{"formula": "SrTe3O8", "sg": "P42/m", "case": "C on O's site, site 8k at 0.19 0.59 0.19, in the growth that favours it most", "xc": "r²SCAN with HSE06 band edges", "remark": "further charges may be stable", "formation energy with Fermi level at valence band top (charge +2) [eV]": 2.53, "formation energy with Fermi level at valence band top (charge +1) [eV]": 4.73, "formation energy with Fermi level at valence band top (charge 0) [eV]": 6.94}
{"formula": "MgInAlF6", "sg": "P312", "xc": "r²SCAN shifted to the HSE06 gap", "refractive index at 589 nm (across c)": 1.58, "refractive index at 589 nm (along c)": 1.55}
{"formula": "ordered Ge0.75Si0.25", "sg": "P-4m2", "xc": "r2SCAN", "gap slope with pressure [meV/GPa]": 42.8, "computed gap slope with log volume [eV]": -3.34, "hydrostatic bulk modulus [GPa]": 78.0}
{"formula": "KSnGaF6", "sg": "P312", "xc": "HSE06", "remark": "doubtful: it includes the strain energy of another functional's geometry", "formation energy [eV per atom]": -2.59}
{"formula": "Ti2TaW5", "sg": "C2/m", "case": "+3% biaxial strain in the (001) plane", "xc": "PET-OMAD-S (machine-learned potential)", "volume [Å³ per atom]": 16.2}
{"formula": "CaAg2IrF8", "sg": "P2/m", "xc": "r2SCAN", "computed band gap with spin-orbit coupling [eV]": 0.00}
{"formula": "ordered In0.25Al0.75Te", "sg": "P63mc", "case": "Si_{Al} (site 2 of 3), 1 in 18", "xc": "PBE0-1/3", "remark": "doubtful", "computed widest gap near the Fermi level [eV]": 0.893, "net spin moment of the cell [μB]": 0.500, "largest spin moment on one atom [μB]": 0.049}
{"formula": "Co5(P2O7)4", "sg": "P-1", "xc": "HSE06", "sizes of the largest moments within atomic spheres (Co) [μB]": 3.06, "sizes of the largest moments within atomic spheres (O) [μB]": 0.17}
{"formula": "magnesium cyanamide (MgCN2)", "sg": "R-3m", "case": "Al_{Mg}", "xc": "r²SCAN with HSE06 band edges", "zero phonon line (hole capture at charge 0) [eV]": 3.45, "relaxation energy (hole capture at charge 0) [eV]": 2.19, "mean phonon energy (hole capture at charge 0) [meV]": 103, "lower bound on the Huang Rhys factor (hole capture at charge 0)": 21.2, "classical barrier to nonradiative capture (hole capture at charge 0) [eV]": 0.18, "emission peak if radiative (hole capture at charge 0) [eV]": 1.27}
{"formula": "lanthanum metaphosphate (LaP3O9)", "sg": "C2221", "xc": "r2SCAN", "mean Bader charge (La) [e]": 2.38, "mean Bader charge (P) [e]": 3.89, "mean Bader charge (O) [e]": -1.56}
{"formula": "Sr2Al6O11", "sg": "Pnnm", "case": "H_{i}", "xc": "HSE06", "transition level above valence band (+1/-1) [eV]": 3.84, "transition level below conduction band (+1/-1) [eV]": 2.11}
{"formula": "Sr3Au4Zn2", "sg": "C2/m", "xc": "r2SCAN", "mean Bader basin volume (Sr) [Å³]": 19.3, "mean Bader basin volume (Au) [Å³]": 31.4, "mean Bader basin volume (Zn) [Å³]": 18.5}